DFT results

## C8 Nb1 Si3 W4 (P3m1, trigonal)
DFT (r2SCAN) results
cell volume: 193.1 Å³
number of formula units Z: 1

## Ge1 Te3 (P4/mmm, tetragonal)
DFT (r2SCAN) results
cell volume (Z = 1): 119.8 Å³

## K3 Ni1 O8 Pd3 (C2/m, monoclinic)
r²SCAN+U results
cell volume: 401.7 Å³
number of atoms in the cell: 30

## C1 Ga2 Lu1 Ni2 (I4/mmm, tetragonal)
SevenNet-0 (machine-learned potential) results
cell volume (12 atoms): 174.7 Å³

## Ag1 K1 Se1 (P4/nmm, tetragonal)
r²SCAN+rVV10 results
cell volume: 152.4 Å³
number of formula units Z: 2

## Co1 Os3 Si4 (R3, rhombohedral)
DFT (r2SCAN) results
cell volume (hexagonal axes): 307.9 Å³
number of atoms in the cell: 24

## Hf2ZrO6 (P-3m1)
DFT-PBEsol results
cell volume: 96.62 Å³
number of formula units Z: 1
volume per atom: 10.74 Å³

## Au2 Se3 Si1 (Cmc2_1, orthorhombic)
DFT-PBEsol results
cell volume (24 atoms): 607.8 Å³
volume per atom: 25.33 Å³

## Co1 Ir3 Si4 (Pm, monoclinic)
DFT-PBEsol results
cell volume: 106.4 Å³
number of atoms in the cell: 8

## Ca1 N6 (Fddd, orthorhombic)
DFT-PBEsol results
cell volume: 726.1 Å³
number of atoms in the cell: 56
volume per atom: 12.97 Å³

## Al3 Fe2 (P-3m1, trigonal)
HISS results
cell volume: 76.86 Å³
number of formula units Z: 1

## Br5 Li1 Te1 Y2 (P1, triclinic)
rev-vdW-DF2 results
cell volume: 234.9 Å³
number of atoms in the cell: 9

## RuRhGa2 (P4/mmm)
DFT-PBEsol results
cell volume: 53.40 Å³
number of atoms in the cell: 4

## 2H-AlN
DFT-PBEsol results
cell volume: 41.85 Å³
number of formula units Z: 2

## PbSrSn2O6 (Fm-3m)
MACE-MPA-0 (machine-learned potential) results
cell volume (Z = 4): 556.2 Å³
volume per atom: 13.90 Å³

## Na3 Pa1 Pu2 Te6 (C2/m, monoclinic)
r²SCAN+rVV10 results
cell volume: 780.7 Å³
number of formula units Z: 2

## Br1 F2 I3 Rb2 (I4mm, tetragonal)
N12 results
cell volume: 562.1 Å³
number of formula units Z: 2

## AlAs (Cmc21)
DFT (LDA) results
remark: doubtful
cell volume: 179.0 Å³
number of atoms in the cell: 8

## Ge1 Hf1 Zr1 (P4/nmm, tetragonal)
PET-OMAD-S (machine-learned potential) results
cell volume: 115.6 Å³
number of atoms in the cell: 6

## Be5 Se2 Te3 (I-4m2, tetragonal)
PET-OMAD-S (machine-learned potential) results
cell volume: 399.2 Å³
number of formula units Z: 2

## Be (Fm-3m, cubic)
DFT-PBE results
cell volume: 31.15 Å³
number of atoms in the cell: 4
volume per atom: 7.788 Å³

## Ni1 Pt1 Zn2 (I4/mmm, tetragonal)
DFT (r2SCAN) results
cell volume (8 atoms): 103.8 Å³
volume per atom: 12.97 Å³

## Tm3Y2Pt4 (P21/c)
DFT (r2SCAN) results
cell volume (18 atoms): 401.8 Å³
volume per atom: 22.32 Å³

## Ta4 Ti3 (P6/mmm, hexagonal)
DFT (r2SCAN) results
cell volume: 123.8 Å³
number of atoms in the cell: 7
volume per atom: 17.68 Å³

## Fe1 Mo1 Si1 (P-62m, hexagonal)
DFT (r2SCAN) results
cell volume: 116.9 Å³
number of formula units Z: 3
volume per atom: 12.99 Å³

## Al3 Ni1 (Cmmm, orthorhombic)
DFT (r2SCAN) results
cell volume (Z = 2): 110.4 Å³

## Bi1 Cs1 O1 (P-3m1, trigonal)
optB86b-vdW results
cell volume: 394.9 Å³
number of atoms in the cell: 12

## Au1 Pd8 V2 (C2/m, monoclinic)
DFT (r2SCAN) results
cell volume (22 atoms): 328.0 Å³

## C1 Mg2 Rh6 (Fm-3m, cubic)
DFT-PBEsol results
cell volume (36 atoms): 478.9 Å³

## C2 Sb1 Sn1 Zr4 (P-6m2, hexagonal)
DFT (r2SCAN) results
cell volume (8 atoms): 144.6 Å³

## BaSrTe2O6 (R-3)
DFT-PBEsol results
cell volume (hexagonal axes, 30 atoms): 571.5 Å³

## Co3 Mn1 Pd1 (Imm2, orthorhombic)
MACE-MPA-0 (machine-learned potential) results
cell volume (Z = 2): 123.2 Å³